r2SCAN predicts that H2MgO2 (Cm) has an average distance d_avg from Mg to the 6 nearest atoms of 2.110 Å.